First-principles data

DFT (r2SCAN) run on MgAg6Sn2 (P4_2/mnm) finished: lightness (L*) = 86, CIELAB red-green coordinate a* = 2, colour coordinate b* = 2, C* value in CIELAB color space = 3